Computed values

LaAu₂Si₂ (I4/mmm, tetragonal) by ab initio molecular dynamics (r2SCAN, at a learned potential's melting point) -> heat of fusion by ab initio dynamics 132.0 kJ/mol, change of volume on melting 10.0 %, volume of the crystal at the calculated melting point, by ab initio dynamics 21.12 Å³ per atom, density of the melt at the calculated melting point, by ab initio dynamics 8.42 g/cm³, density of states at the Fermi level of the melt at the calculated melting point, by ab initio dynamics 0.43 per eV and atom
CrB-type YGe (Cmcm, orthorhombic) by ab initio molecular dynamics (r2SCAN, at a learned potential's melting point) -> heat of fusion by ab initio dynamics 49.8 kJ/mol, change of volume on melting 7.8 %, volume of the crystal at the calculated melting point, by ab initio dynamics 25.01 Å³ per atom, density of the melt at the calculated melting point, by ab initio dynamics 4.98 g/cm³, mean diffusion coefficient of the melt's atoms at the calculated melting point, by ab initio dynamics 1.7 10⁻⁵ cm²/s, density of states at the Fermi level of the melt at the calculated melting point, by ab initio dynamics 0.57 per eV and atom
Nd2OsSi2 (C2/m) by ab initio molecular dynamics (r2SCAN+rVV10, at a learned potential's melting point) -> heat of fusion by ab initio dynamics 154.0 kJ/mol, change of volume on melting 6.4 %, volume of the crystal at the calculated melting point, by ab initio dynamics 22.62 Å³ per atom, density of the melt at the calculated melting point, by ab initio dynamics 7.38 g/cm³, density of states at the Fermi level of the melt at the calculated melting point, by ab initio dynamics 0.66 per eV and atom
NdZn₁₁ (Pm3̄m, cubic), temperature: melting, phases: both by ab initio molecular dynamics (r2SCAN, at a learned potential's melting point) -> heat of fusion by ab initio dynamics 174 kJ/mol, change of volume on melting 6.5 %, density of the melt at the calculated melting point, by ab initio dynamics 6.58 g/cm³, mean diffusion coefficient of the melt's atoms at the calculated melting point, by ab initio dynamics 1.9 10⁻⁵ cm²/s, density of states at the Fermi level of the melt at the calculated melting point, by ab initio dynamics 0.34 per eV and atom, volume of the crystal at the calculated melting point, by ab initio dynamics 17.06 Å³ per atom
BaAg₂Ge₂ (I4/mmm, tetragonal) by ab initio molecular dynamics (r2SCAN, at a learned potential's melting point) -> heat of fusion by ab initio dynamics 91.5 kJ/mol, change of volume on melting 10.1 %, volume of the crystal at the calculated melting point, by ab initio dynamics 24.55 Å³ per atom, density of the melt at the calculated melting point, by ab initio dynamics 6.12 g/cm³, mean diffusion coefficient of the melt's atoms at the calculated melting point, by ab initio dynamics 0.9 10⁻⁵ cm²/s, density of states at the Fermi level of the melt at the calculated melting point, by ab initio dynamics 0.38 per eV and atom
CaPtGe (Pnma) by ab initio molecular dynamics (r2SCAN, at a learned potential's melting point) -> heat of fusion by ab initio dynamics 74.4 kJ/mol, change of volume on melting 11.6 %, volume of the crystal at the calculated melting point, by ab initio dynamics 21.38 Å³ per atom, density of the melt at the calculated melting point, by ab initio dynamics 7.14 g/cm³, mean diffusion coefficient of the melt's atoms at the calculated melting point, by ab initio dynamics 1.6 10⁻⁵ cm²/s, density of states at the Fermi level of the melt at the calculated melting point, by ab initio dynamics 0.43 per eV and atom
Hf3CuSi3 (C2/m) by ab initio molecular dynamics (r2SCAN, at a learned potential's melting point) -> heat of fusion by ab initio dynamics 305.2 kJ/mol, change of volume on melting 8.8 %, volume of the crystal at the calculated melting point, by ab initio dynamics 17.25 Å³ per atom, density of the melt at the calculated melting point, by ab initio dynamics 8.63 g/cm³, density of states at the Fermi level of the melt at the calculated melting point, by ab initio dynamics 0.58 per eV and atom
Zr₃Zn₁₁ (Immm, orthorhombic) by ab initio molecular dynamics (r2SCAN, at a learned potential's melting point) -> heat of fusion by ab initio dynamics 182 kJ/mol, change of volume on melting 4.4 %, volume of the crystal at the calculated melting point, by ab initio dynamics 16.69 Å³ per atom, density of the melt at the calculated melting point, by ab initio dynamics 6.76 g/cm³, mean diffusion coefficient of the melt's atoms at the calculated melting point, by ab initio dynamics 0.7 10⁻⁵ cm²/s, density of states at the Fermi level of the melt at the calculated melting point, by ab initio dynamics 0.48 per eV and atom